formula, symmetry, system, functional, result
KSbO2, "C2/c, #15", 300 K, r2SCAN, cubic forces at classical thermal displacements percent of harmonic 18; four phonon percent of heat carrying phonons scattering 15; tunnelling percent of conductivity 9
RbUO3Cl, P21/m, at 300 K, r2SCAN, cubic forces at classical thermal displacements percent of harmonic 16; four phonon percent of heat carrying phonons scattering 22; tunnelling percent of conductivity 16
half-Heusler TiPtSn, "F-43m, #216", 300 K, r2SCAN, cubic forces at classical thermal displacements percent of harmonic 15; four phonon percent of heat carrying phonons scattering 4; tunnelling percent of conductivity 0.00
AgFeV2O7, "P-1, #2", 300 K, r2SCAN+U, cubic forces at classical thermal displacements percent of harmonic 16; four phonon percent of heat carrying phonons scattering 26; tunnelling percent of conductivity 37
hexagonal lithium zinc antimonide, "P6_3mc, #186", 300 K, r2SCAN, cubic forces at classical thermal displacements percent of harmonic 25; four phonon percent of heat carrying phonons scattering 18; tunnelling percent of conductivity 9
YScO3 (yttrium scandate), "Pnma, #62", 300 K, r2SCAN, cubic forces at classical thermal displacements percent of harmonic 14; four phonon percent of heat carrying phonons scattering 14; tunnelling percent of conductivity 16
cubic Sc2O3, Ia-3, at 600 K, r2SCAN, cubic forces at classical thermal displacements percent of harmonic 19; four phonon percent of heat carrying phonons scattering 4; tunnelling percent of conductivity 22
Sc3O2F5, "Pnma, #62", 300 K, r2SCAN, cubic forces at classical thermal displacements percent of harmonic 14; four phonon percent of heat carrying phonons scattering 7; tunnelling percent of conductivity 21
Sr2YNbO6 (strontium yttrium niobate), "P2_1/c, #14", 300 K, r2SCAN, cubic forces at classical thermal displacements percent of harmonic 15; four phonon percent of heat carrying phonons scattering 12; tunnelling percent of conductivity 18
RbBa4Sb3O, "I4/mcm, #140", 300 K, r2SCAN+rVV10, cubic forces at classical thermal displacements percent of harmonic 21; four phonon percent of heat carrying phonons scattering 14; tunnelling percent of conductivity 11
CuAuGa2O4, P-6m2, at 300 K, r2SCAN, cubic forces at classical thermal displacements percent of harmonic 16; four phonon percent of heat carrying phonons scattering 10; tunnelling percent of conductivity 1
Ca4SbAsO, "I4mm, #107", 600 K, r2SCAN, cubic forces at classical thermal displacements percent of harmonic 23; four phonon percent of heat carrying phonons scattering 15; tunnelling percent of conductivity 14
Ba2YInS5, "Cmc2_1, #36", 300 K, r2SCAN+rVV10, cubic forces at classical thermal displacements percent of harmonic 20; four phonon percent of heat carrying phonons scattering 6; tunnelling percent of conductivity 6
BaSr2(PO4)2, "R-3m, #166", 300 K, r2SCAN, cubic forces at classical thermal displacements percent of harmonic 14; four phonon percent of heat carrying phonons scattering 17; tunnelling percent of conductivity 16
junitoite (CaZn2Si2O7·H2O), -, 300 K, r2SCAN, cubic forces at classical thermal displacements percent of harmonic 16
Mn5Si3-type Zr5Si3, -, 300 K, r2SCAN, cubic forces at classical thermal displacements percent of harmonic 12; four phonon percent of heat carrying phonons scattering 2; tunnelling percent of conductivity 1